DFT results

* HgAc4LiGe2 (R-3m): r2SCAN unit cell volume (hexagonal axes, 24 atoms) 744.7 Å³
* Cd2HgS2Te (P3m1): SG4 unit cell volume 334.6 Å³, number of atoms in the cell 12
* Mn4Sr2Si3Ge (Amm2): SevenNet-0 (machine-learned potential) unit cell volume 362.2 Å³, number of atoms in the cell 20
* GaMg2KF6 (R3m): r2SCAN unit cell volume (hexagonal axes) 381.0 Å³, number of formula units Z 3
* NpAs2 (P4/nmm): r2SCAN unit cell volume (6 atoms) 131.4 Å³, volume per atom 21.90 Å³
* V3AsCl3 (R-3m): r2SCAN unit cell volume (hexagonal axes) 414.5 Å³, number of formula units Z 3, volume per atom 19.74 Å³
* InK2TlCl4 (P2/m): PET-OMAD-S (machine-learned potential) unit cell volume 247.9 Å³, number of atoms in the cell 8, volume per atom 30.99 Å³
* half-Heusler RuHfSb: PET-MAD-S 1.6 (machine-learned potential) unit cell volume (12 atoms) 249.2 Å³
* C16H18Br2Sn (P21): r²SCAN+rVV10 unit cell volume 816.2 Å³, number of atoms in the cell 74
* Y2InSe (R-3m): r²SCAN+rVV10 unit cell volume (hexagonal axes) 315.6 Å³, number of formula units Z 3
* Ga2Ag3Ca2 (C2/m): r2SCAN unit cell volume 299.0 Å³, number of atoms in the cell 14, volume per atom 21.36 Å³
* Ba2Sr2ZnAu (P-4m2): r²SCAN+D4+SOC unit cell volume (6 atoms) 241.6 Å³, volume per atom 40.26 Å³
* LiBH4 (Cc): r2SCAN unit cell volume (Z = 4) 197.3 Å³, volume per atom 8.220 Å³
* Cu3GeSe4 (Pmn21): r2SCAN unit cell volume 337.3 Å³, number of formula units Z 2, volume per atom 21.08 Å³
* NbTi5C3N3 (P3m1): r2SCAN unit cell volume (12 atoms) 120.1 Å³, volume per atom 10.01 Å³
* Na2O (Pnma): PBEsol unit cell volume (Z = 4) 157.7 Å³
* Ir2Ti2Ca (I4/mmm): PBEsol unit cell volume 189.9 Å³, number of formula units Z 2, volume per atom 18.99 Å³
* HgMg3O4 (P3m1): rMS-RPBEl unit cell volume 108.7 Å³, number of atoms in the cell 8, volume per atom 13.59 Å³
* SnRuSr2O6 (P4/mmm): PBEsol (remark: doubtful) unit cell volume 126.4 Å³, number of atoms in the cell 10
* Au3SbTe (R3m): r²SCAN+rVV10 unit cell volume (hexagonal axes) 410.7 Å³, number of atoms in the cell 15
* RhScLi2O4 (P2/m): SevenNet-l3i5 (machine-learned potential) unit cell volume 79.56 Å³, number of formula units Z 1
* SnCaTe2 (R-3m): r²SCAN+rVV10 unit cell volume (hexagonal axes, Z = 3) 389.9 Å³, volume per atom 32.49 Å³
* CaS (P63/mmc): r2SCAN unit cell volume (4 atoms) 113.0 Å³, volume per atom 28.25 Å³
* PtNdSb (F-43m): PBE unit cell volume (12 atoms) 309.6 Å³, volume per atom 25.80 Å³